Calculated properties

HfTi3N4 in Pm-3m was studied in SevenNet-l3i5 (machine-learned potential), where its unit cell volume (8 atoms) equals 81.75 Å³. V2Mo2O11 in #12 was studied in r2SCAN, where its cell volume (30 atoms) equals 405.0 Å³. SrCu2O3 in #59 was studied in r2SCAN, where its cell volume V (12 atoms) equals 158.3 Å³ and its volume per atom equals 13.19 Å³. Within BLYP, Ta2O5 in #59 is found to have a unit cell volume of 202.6 Å³ and a number of atoms in the cell of 14. CrGeMoO6 in #113 was studied in r2SCAN+U, where its unit cell volume equals 183.4 Å³ and its number of formula units Z equals 2. B2NP in #38 was studied in rVV10, where its unit cell volume equals 308.2 Å³ and its number of formula units Z equals 6. Hf3TiC2N2 in #65 was studied in r2SCAN, where its unit cell volume equals 185.0 Å³ and its number of atoms in the cell equals 16. Within r2SCAN+D3(BJ), PdO2F2 in #2 is found to have a conventional cell volume (Z = 2) of 123.8 Å³ and a volume per atom of 12.38 Å³. Co36IrB35 in #1 was studied in r2SCAN, where its unit cell volume equals 560.9 Å³, its number of formula units Z equals 1 and its volume per atom equals 7.790 Å³. YSc2Ga2N5 in #160 was studied in r2SCAN, where its unit cell volume (hexagonal axes) equals 338.2 Å³ and its number of formula units Z equals 3. Within r2SCAN, Ni2AuZn in #139 is found to have a volume of the conventional unit cell of 102.9 Å³ and a number of atoms in the cell of 8. Within r2SCAN, Fe15Pt in Pm-3m is found to have a cell volume V of 191.8 Å³ and a number of atoms in the cell of 16. Cs2Pb2Cl3IBr2 in #25 was studied in PBEsol, where its unit cell volume equals 393.2 Å³ and its number of atoms in the cell equals 10. Within vdW-DF3-opt1, AsPTe3 in C2/m is found to have a cell volume of 533.1 Å³ and a number of atoms in the cell of 20. Within r2SCAN+rVV10, AgTcCl6 in #15 is found to have a unit cell volume (Z = 4) of 720.3 Å³ and a volume per atom of 22.51 Å³. PbO2 in Pnnm was studied in CAM-B3LYP, where its conventional cell volume equals 82.90 Å³, its number of atoms in the cell equals 6 and its volume per atom equals 13.82 Å³. Within PET-OMat-S (machine-learned potential), Pt2GeSi in #31 is found to have a conventional cell volume of 128.5 Å³, a number of atoms in the cell of 8 and a volume per atom of 16.06 Å³. KNdGeS4 in #4 was studied in r2SCAN+rVV10, where its cell volume V (Z = 2) equals 360.2 Å³. Within PET-OMat-S (machine-learned potential), Al2Ga3N4P in #44 is found to have a cell volume V (Z = 2) of 256.4 Å³. Within PBEsol, In5SbAs4 in #119 is found to have a unit-cell volume (20 atoms) of 588.4 Å³. Within r2SCAN+rVV10, Y6Ir5 in C2/m is found to have a cell volume of 493.2 Å³, a number of atoms in the cell of 22 and a volume per atom of 22.42 Å³. TaFe2Rh in #139 was studied in HSEsol (remark: doubtful: it relaxed to a cell whose proportions differ from the given one's by over 8%), where its conventional cell volume (Z = 2) equals 110.9 Å³. Within r2SCAN, Ca2NiCu in #11 is found to have a volume of the unit cell (8 atoms) of 179.8 Å³ and a volume per atom of 22.48 Å³. Within vdW-DF3-opt2, TiNb2 in I4/mmm is found to have a conventional cell volume (Z = 2) of 104.1 Å³. Within PET-OMat-S (machine-learned potential), SrHfV2O8 in #164 is found to have a unit cell volume (12 atoms) of 194.2 Å³. Within r2SCAN, TiHfCN in #123 is found to have a unit cell volume (Z = 1) of 44.24 Å³. Within r2SCAN, WSe2 in Pnma is found to have a cell volume of 270.7 Å³ and a number of formula units Z of 4. Pb4C3Ge in #156 was studied in PBE, where its unit-cell volume (8 atoms) equals 178.7 Å³. AuCrSe2 in #160 was studied in r2SCAN, where its cell volume (hexagonal axes, 12 atoms) equals 251.6 Å³. LiRuSb in #129 was studied in r2SCAN, where its unit cell volume equals 113.9 Å³, its number of formula units Z equals 2 and its volume per atom equals 18.99 Å³. RbF in #194 was studied in r2SCAN, where its cell volume equals 89.64 Å³, its number of formula units Z equals 2 and its volume per atom equals 22.41 Å³. Ga3AsSb2 in #156 was studied in PBEsol, where its conventional cell volume equals 159.6 Å³ and its number of atoms in the cell equals 6.